Computed values

According to r2SCAN+rVV10, Na2InNiF8 (P2/m) has a largest spin moment on one atom of 0.908 μB. At the r2SCAN+rVV10 level, C10H8CdCl2I2N2 (P2_1/c) shows an electrons per atom (filled shells, N 2p) of 3.6, a band centre from the valence band top (filled shells, N 2p) of -4.91 eV, an electrons per atom (filled shells, H 1s) of 0.7, a band centre from the valence band top (filled shells, H 1s) of -6.71 eV, an electrons per atom (filled shells, Cd 4d) of 10 and a band centre from the valence band top (filled shells, Cd 4d) of -7.58 eV. According to r²SCAN, GaLaF6 (Fm-3m) has a field gradient Vzz (La) of 0.00 ×10²¹ V/m², a field gradient Vzz (Ga) of 0.00 ×10²¹ V/m², a field gradient Vzz (F) of 9.64 ×10²¹ V/m² and a field gradient's asymmetry (F) of 0.00. At the HSE06 level, LiAc2MnO6 (Fm-3m) shows a calculated band gap of 0.0 eV. According to r²SCAN, Fe4Al3 (I4/mmm) (+1.5% uniaxial strain along [001]) has a lowest optical phonon at the zone centre (negative if imaginary) of 133.0 cm⁻¹. At the r²SCAN level, Cr3KSe3 (P6_3/m) shows a rms displacement along one axis at 298 K (K) of 0.162 Å, a rms displacement along one axis at 298 K (Cr) of 0.105 Å and a rms displacement along one axis at 298 K (Se) of 0.109 Å. According to r²SCAN, Cu2AgF6 (P2_1/c) has a hole mass (at 9° from c) of 6.9 m_e, a hole mass (along b) of 8.2 m_e and a hole mass (at 9° from the normal to the bc plane) of 9.6 m_e. At the HSE06 level, the point defect S_{Ga} in non-crystalline Ga2O3 (mean value for the sites sampled) (remark: this method failed its lab check; a learned potential made the glass; often metastable) shows a transition level above valence band (+3/+2) of 3.75 eV, a transition level below conduction band (+3/+2) of 0.00 eV, a transition level above valence band (+1/0) of 3.82 eV and a transition level below conduction band (+1/0) of -0.07 eV. According to r²SCAN, TaMoIr6 (P-6m2) has a plasma frequency of 4.86 eV, a rms Fermi velocity of 5.54 ×10⁵ m/s, a resistivity times mean free path of 12.3 ×10⁻¹⁶ Ω m², a lowest plasma frequency of 4.73 eV, a highest plasma frequency of 5.11 eV and a resistivity times mean free path along best axis of 11.1 ×10⁻¹⁶ Ω m². According to r2SCAN+U, trirutile cobalt tantalate (T = 600 K) has a median free path (heat carriers) of 6.8 nm, a median speed (heat carriers) of 2.8 km/s and a median lifetime (heat carriers) of 2.2 ps. According to r2SCAN+rVV10, PaCsBr6 (R-3m) has a field gradient Vzz (Cs) of 2.28 ×10²¹ V/m², a field gradient's asymmetry (Cs) of 0.00, a quadrupole coupling size (Cs) of 0.189 MHz, a highest NQR line (Cs) of 0.040 MHz, a field gradient Vzz (Pa) of -4.52 ×10²¹ V/m² and a field gradient's asymmetry (Pa) of 0.00. At the r2SCAN and HSE06 level, FeNd4OS6 (P6_3mc) shows a largest longitudinal e of 0.53 C/m², a largest longitudinal d of 9.0 pC/N, a largest shear d of 21.8 pC/N, a size of hydrostatic d of 2.9 pC/N, a largest longitudinal g of 49.6 mV m/N and a largest thickness coupling k2 of 1.4 %.